Pd3IrLa2Sb4 (P-4m2, #115) by DFT (r2SCAN) => volume of the unit cell 227.4 Å³, number of atoms in the cell 10
In2H3P3O9 (P6_3/m, #176) by DFT (r2SCAN) => unit cell volume 463.4 Å³, number of formula units Z 2, volume per atom 13.63 Å³
Cd2GeSiO6 (R3) by MACE-MPA-0 (machine-learned potential) => conventional cell volume (hexagonal axes) 338.1 Å³, number of formula units Z 3
CaPbC2O6 (R-3) by LDA+U => cell volume V (hexagonal axes) 383.0 Å³, number of atoms in the cell 30